- Y2Ga2Sn (space group P4/mbm): r2SCAN interband ε2 (0.5 eV) 74, interband ε2 (0.75 eV) 47, interband ε2 (1 eV) 36, interband ε2 (1.25 eV) 44, interband ε2 (1.5 eV) 27, interband ε2 (2 eV) 25
- Cu2SiTe3 (space group Cc), Mg substitutional on Cu, 4a (0, 0.09, 0): r2SCAN+rVV10 with HSE06 band edges transition level above valence band (+1/0) 0.84 eV, transition level below conduction band (+1/0) 0.03 eV
- RbC4O2N2H3S (space group C2/m): r2SCAN electron Frohlich coupling 6.79, hole Frohlich coupling 6.45, mean longitudinal polar phonon 30 meV
- Sr2AgCuSe2F2 (space group P-4m2), holes: HSE06+SOC Seebeck coefficient at 600 K (doping 1e+18 per cm³) 648 μV/K, Seebeck coefficient at 600 K (doping 1e+19 per cm³) 450 μV/K, Seebeck coefficient at 600 K (doping 1e+20 per cm³) 260 μV/K, Seebeck coefficient at 600 K (doping 1e+21 per cm³) 107 μV/K
- layered caesium antimony iodide: r2SCAN+rVV10 mean Bader basin volume (Cs) 42.7 Å³, mean Bader basin volume (Sb) 22.6 Å³, mean Bader basin volume (I) 50.9 Å³
- Pb2Zn2SeTe3 (space group P-4m2): LAK energy of formation -0.46 eV per atom
- K2PtF6 (potassium hexafluoroplatinate) (space group P-3m1): r2SCAN vibrational free energy (50 K) 46 meV/atom, vibrational free energy (100 K) 43 meV/atom, vibrational free energy (200 K) 26 meV/atom, vibrational free energy (298 K) 0.0 meV/atom, vibrational free energy (600 K) -118 meV/atom, vibrational free energy (1000 K) -333 meV/atom
- MgP (space group P42/mnm): r2SCAN vibrational free energy (50 K) 47 meV/atom, vibrational free energy (100 K) 45 meV/atom, vibrational free energy (200 K) 33 meV/atom, vibrational free energy (298 K) 12 meV/atom, vibrational free energy (600 K) -92 meV/atom, vibrational free energy (1000 K) -288 meV/atom